DFT results

Crystal & Symmetry & Case & Theory & Remark & Result \\
\hline
AgCoBa₂C & P4/mmm, no. 123 & - & BLYP & - & cell volume per atom 26.9 Å^3/atom \\
Fe₂TmSi₂ & I4/mmm, no. 139 & - & DFT-r2SCAN & 4f moments left out & magnetic moment per atom 0.99 Bohr magnetons per atom \\
Ba2TmNbO6 & Fm-3m & Ba on Tm's site & DFT-HSE06 & 4f levels left out & transition level (1+/1-) above Ev 1.27 eV; transition level (1+/1-) below Ec 3.23 eV \\
Ga₂Mn₃Ho₃Si & P6̄2m, no. 189 & - & DFT-r2SCAN & - & root mean square atomic displacement (Ho, ∥ c, 298 K) 0.078 Å; Ho RMS displacement ⊥ c at 298 K 0.083 Å; root mean square atomic displacement (Mn, ∥ c, 298 K) 0.087 Å; Mn RMS displacement ⊥ c at 298 K 0.085 Å; root mean square atomic displacement (Ga, ∥ c, 298 K) 0.078 Å; Ga RMS displacement ⊥ c at 298 K 0.084 Å \\
Th₃CeO₈ & Pm3̄m, no. 221 & - & DFT-r2SCAN & - & electron DOS mass mde 20 m_e; 300 K effective density of conduction-band states NC 2.2e+21 cm^-3; energy separation to the next conduction band 0.00 eV; hole effective mass mp* 1.4 m_e; hole DOS effective mass 5.6 m_e; NV (300 K) 3.3e+20 cm^-3 \\
Ir₃W & Pmmn, no. 59 & - & DFT-r2SCAN & - & ρλ product along the least favorable axis 12.8 ×10⁻¹⁶ Ω m² \\
RhRbS₂ & R3̄m, no. 166 & - & DFT-HSE06 & - & computed minimum direct band gap 2.38 eV; computed band gap with SOC 2.18 eV \\
Hg3ZnSe2Te2 & R3m & (11-20) surface, 11.0 Å film & HISS & - & computed direct band gap 1.438 eV \\
Ba2Ir3As4 & Fmmm & - & DFT-r2SCAN & - & average QTAIM charge of Ba 1.37 e; average QTAIM charge of Ir -0.46 e; average QTAIM charge of As -0.34 e \\
beta-cadmium diphosphide & P4₃2₁2, no. 96 & (001) surface, Cd-terminated, with P beneath & DFT-r2SCAN & - & surface energy per unit area 0.49 J m-2 \\
RePbF₆ & R3̄, no. 148 & - & DFT-r2SCAN & doubtful: it relaxed to a cell whose proportions differ from the given one's by over 8% & wavenumber of the lowest-lying optical phonon at the Brillouin zone centre (negative if imaginary) 81.30 cm-1 \\
Pb₃Ba₅ & I4/mcm, no. 140 & - & DFT-r2SCAN & - & bulk modulus K 21 GPa \\
SrPdSb2 & Cmcm & - & r²SCAN+rVV10 & - & bulk modulus K 65 GPa \\
Au₃Pt & C2/m, no. 12 & - & EAM (force field) & - & wavenumber of the lowest-lying optical phonon at the Brillouin zone centre (negative if imaginary) 52.91 cm-1 \\
SrBaCl₄ & R3̄m, no. 166 & - & r²SCAN+rVV10 & - & energy separation between the two highest valence bands 0.11 eV \\
CrSr₂N₃ & P1̄, no. 2 & negative charge carriers (e⁻) & r²SCAN + spin-orbit coupling & The undoped crystal's own electrons and holes change the coefficient by 10 μV/K or more up to 10¹⁹ per cm³ at 900 K, and the second set's often at heavier doping and lower temperature too. Those values hang on the gap, and on giving electrons and holes the same relaxation time. r2SCAN usually makes a gap too narrow. HSE06 gives these bands a gap of 1.94 eV & maximum PF/τ at 300 K 11 ×10¹⁰ W/(m K² s); maximum PF/τ at 600 K 23 ×10¹⁰ W/(m K² s); maximum PF/τ at 900 K 29 ×10¹⁰ W/(m K² s) \\
Y2Ni2Se & R-3m & - & DFT-r2SCAN & - & magnetic moment per atom 0.00 Bohr magnetons per atom \\
beta-Ga2Se3 & Cc & As on Se's site, site 4a at 0.16 0.08 0.38 & DFT-HSE06 & further charges may be stable & acceptor ionization energy (0/1-) 0.55 eV; acceptor level (0/1-) below Ec 1.56 eV \\
AgInW2O8 & C2/c & at 300 K & DFT-r2SCAN & - & phonon frequency at 50% of cumulative κ_lat (grain size 100 nm) 61 cm-1; phonon frequency at 90% of cumulative κ_lat (grain size 100 nm) 303 cm-1 \\
monoclinic MnSb₂S₄ & - & - & r²SCAN+rVV10 & - & bulk modulus K 29 GPa \\
CdMg & Pm3̄m, no. 221 & - & r²SCAN, for the best-conducting or the mean polarisation & - & lowest plasmon energy for the electric field along the most conductive direction or averaged over directions 9.04 eV \\
vanadium(IV) oxide(M1) & P2₁/c, no. 14 & (001) surface, terminated by 2 O, with V beneath & DFT-r2SCAN & - & mean in-plane tensile surface stress -0.6 N/m \\
AgPtPuO6 & P-31c & - & r²SCAN shifted to the HSE06 gap & - & computed blueshift of the absorption onset from the bandgap 0.06 eV; threshold energy for direct absorption of 10 per micrometer 1.24 eV; direct absorption coefficient at 589 nm 18 per μm; ideal solar cell efficiency for a 0.5 μm thick absorber with direct absorption only 29.6 % \\
quaternary Heusler CoFeCrGe & F4̄3m, no. 216 & -1.6% biaxial strain in the (001) plane & SCAN+rVV10 & doubtful: the cells may be in different spin or electronic states, so their differences needn't come from the stated change & average DOS within approximately ±0.2 eV of the Fermi level 0.430 states/eV per atom; ⟨vF⟩ 1.955 10⁵ m/s; spin polarization near the Fermi level 99.78 %; maximum local spin moment 2.309 μ_B \\